First-principles data

## trigonal Sr9Pb3N2 (P-3m1)
DFT (r2SCAN) results
energy above the ground-state hull: 0.0 meV atom⁻¹
cohesive energy of the solid: 3.21 eV atom⁻¹
DOS at E_F: 0.47 per eV per atom
bare Sommerfeld coefficient: 15.4 mJ/(mol K²)
crystallographic density D_x: 5.36 g/cc
ΔH_f (incl. SOC): -0.789 eV atom⁻¹

## tetragonal HoNi10Si2 (P4/nmm)
DFT (r2SCAN) results
energy above the ground-state hull: 11 meV atom⁻¹
DOS at E_F: 0.74 per eV per atom
bare Sommerfeld coefficient: 22.8 mJ/(mol K²)
crystallographic density D_x: 8.88 g/cc
net moment of the non-4f electrons: 0.00 μB per formula unit

## orthorhombic La2InSn5 (Pbam)
DFT (r2SCAN) results
energy above the ground-state hull: 0.0 meV atom⁻¹
cohesive energy of the solid: 3.90 eV atom⁻¹
DOS at E_F: 0.47 per eV per atom
bare Sommerfeld coefficient: 8.88 mJ/(mol K²)
crystallographic density D_x: 7.43 g/cc
ΔH_f (incl. SOC): -0.584 eV atom⁻¹

## orthorhombic CaAgAu (Pnma)
DFT (r2SCAN) results
energy above the ground-state hull: 0.0 meV atom⁻¹
cohesive energy of the solid: 3.37 eV atom⁻¹
DOS at E_F: 0.36 per eV per atom
bare Sommerfeld coefficient: 2.55 mJ/(mol K²)
crystallographic density D_x: 8.53 g/cc
ΔH_f (incl. SOC): -0.581 eV atom⁻¹

## Y2Ni3Ga5 (Ibam)
DFT (r2SCAN) results
energy above the ground-state hull: 0.0 meV atom⁻¹
cohesive energy of the solid: 4.29 eV atom⁻¹
DOS at E_F: 0.44 per eV per atom
bare Sommerfeld coefficient: 10.3 mJ/(mol K²)
crystallographic density D_x: 7.14 g/cc

## monoclinic CoPd3Ge4 (Pm)
DFT (r2SCAN) results
energy above the ground-state hull: 18 meV atom⁻¹
cohesive energy of the solid: 4.39 eV atom⁻¹
DOS at E_F: 0.28 per eV per atom
bare Sommerfeld coefficient: 5.20 mJ/(mol K²)
crystallographic density D_x: 9.04 g/cc

## orthorhombic Pd4Zn8In (Pmm2)
DFT (r2SCAN) results
energy above the ground-state hull: 88 meV atom⁻¹
cohesive energy of the solid: 2.70 eV atom⁻¹
DOS at E_F: 0.34 per eV per atom
bare Sommerfeld coefficient: 10.4 mJ/(mol K²)
crystallographic density D_x: 8.96 g/cc

## tetragonal Sc2AgAu (P4/mmm)
DFT (r2SCAN) results
energy above the ground-state hull: 18 meV atom⁻¹
cohesive energy of the solid: 4.16 eV atom⁻¹
DOS at E_F: 0.66 per eV per atom
bare Sommerfeld coefficient: 6.24 mJ/(mol K²)
crystallographic density D_x: 8.37 g/cc
ΔH_f (incl. SOC): -0.596 eV atom⁻¹

## monoclinic Au3InGa2 (P2_1/m)
DFT (r2SCAN) results
energy above the ground-state hull: 58 meV atom⁻¹
cohesive energy of the solid: 3.24 eV atom⁻¹
DOS at E_F: 0.31 per eV per atom
bare Sommerfeld coefficient: 4.38 mJ/(mol K²)
crystallographic density D_x: 11.82 g/cc
ΔH_f (incl. SOC): -0.192 eV atom⁻¹

## monoclinic Ti3C2O (C2/m)
DFT (r2SCAN) results
energy above the ground-state hull: 0.0 meV atom⁻¹
cohesive energy of the solid: 7.02 eV atom⁻¹
DOS at E_F: 0.36 per eV per atom
bare Sommerfeld coefficient: 5.10 mJ/(mol K²)
crystallographic density D_x: 5.07 g/cc

## orthorhombic V2PtN (Cmcm)
DFT (r2SCAN) results
energy above the ground-state hull: 74 meV atom⁻¹
cohesive energy of the solid: 5.90 eV atom⁻¹
DOS at E_F: 0.68 per eV per atom
bare Sommerfeld coefficient: 6.44 mJ/(mol K²)
crystallographic density D_x: 11.2 g/cc
ΔH_f (incl. SOC): -0.942 eV atom⁻¹

## HfRhPdPt (Pmmm)
DFT (r2SCAN) results
energy above the ground-state hull: 19 meV atom⁻¹
cohesive energy of the solid: 6.35 eV atom⁻¹
DOS at E_F: 0.82 per eV per atom
bare Sommerfeld coefficient: 7.76 mJ/(mol K²)
crystallographic density D_x: 15.53 g/cc
ΔH_f (incl. SOC): -0.946 eV atom⁻¹